Calculated properties

monoclinic LaBiSbO6 [P21/c, #14]
functional: r2SCAN+rVV10
unit cell volume: 1060 Å³
number of atoms in the cell: 72
volume per atom: 14.72 Å³

BaYZn4 [Immm]
functional: GGA-PBEsol
unit cell volume (Z = 2): 273.3 Å³

tetragonal TiVCo2P2 [P-4m2, #115]
functional: PET-OMat-S (machine-learned potential)
conventional cell volume: 78.85 Å³
number of atoms in the cell: 6

orthorhombic Mn2FeO3F [Ima2, #46]
functional: r2SCAN+U+rVV10
volume of the conventional unit cell (Z = 4): 330.1 Å³

trigonal lutetium oxysulfide (Lu2O2S) [P-3m1, #164]
functional: SevenNet-0 (machine-learned potential)
volume of the conventional unit cell: 76.87 Å³
number of formula units Z: 1

orthorhombic K2AgAs [Cmcm, #63]
functional: revPBE
cell volume V: 516.3 Å³
number of formula units Z: 4

ilmenite silver bismuthate
functional: r2SCAN+D4
unit cell volume (hexagonal axes): 435.2 Å³
number of atoms in the cell: 30

Zn2Fe(PO4)2 [P-3]
functional: r2SCAN+U
unit cell volume (13 atoms): 157.3 Å³
volume per atom: 12.10 Å³

cubic ZrRh2Cu [Fm-3m, #225]
functional: HSE
conventional cell volume (Z = 4): 239.8 Å³

tetragonal Cs2SeCl2Br4 [I4/mmm, #139]
functional: HSE
conventional cell volume: 643.3 Å³
number of atoms in the cell: 18

Li2YO6I [R-3]
functional: r²SCAN
cell volume V (hexagonal axes, 30 atoms): 346.5 Å³
volume per atom: 11.55 Å³

tetragonal barium diselenide (BaSe2) [I4/mmm, #139]
functional: AM05
remark: doubtful: it relaxed to a cell whose proportions differ from the given one's by over 8%
volume of the unit cell (Z = 2): 222.5 Å³